Simulation summary

According to SevenNet-0 (machine-learned potential), TiZr2C2 [No. 71] (fixed HfZr2C2 cell) has a G_Hill of 61.60 GPa, a Young's modulus (Voigt–Reuss–Hill average) of 157.8 GPa, a ν (Hill average) of 0.281, a polycrystalline longitudinal elastic wave velocity vl of 6.135 km/s, a vt (polycrystal) of 3.386 km/s and a Debye temperature from elastic constants of 448.4 K.
At the PET-MAD-S 1.6 (machine-learned potential) level, CaCuMgSi2 [No. 119] shows a G_Hill of 43.06 GPa, a Young's modulus (Voigt–Reuss–Hill average) of 106.2 GPa, a single-crystal elastic constant C11 of 111.5 GPa, a single-crystal elastic constant C12 of 36.01 GPa, a single-crystal elastic constant C13 of 41.77 GPa and a single-crystal elastic constant C33 of 140.7 GPa.
At the PET-OMat-S (machine-learned potential) level, CsTl2NbTeSe3 [Cm] shows a G_Hill of 5.13 GPa, a Young's modulus (Voigt–Reuss–Hill average) of 12.66 GPa, a maximum zone-centre vibrational frequency of the computational cell of 308.3 1/cm, a CsTl2NbTe4–CsTl2NbSe4 mixing energy (I-42m endmembers as reference) of -9.330 meV atom⁻¹, a ν (Hill average) of 0.235 and a polycrystalline longitudinal elastic wave velocity vl of 1.647 km/s.
According to PET-MAD-S 1.6 (machine-learned potential), InB2NSb2 [No. 156] (fixed GaB2NSb2 cell) has a G_Hill of 44.51 GPa, a Young's modulus (Voigt–Reuss–Hill average) of 120.8 GPa, a single-crystal elastic constant C11 of 241.9 GPa, a single-crystal elastic constant C12 of 91.84 GPa, a single-crystal elastic constant C13 of 76.68 GPa and a single-crystal elastic constant C33 of 296.9 GPa.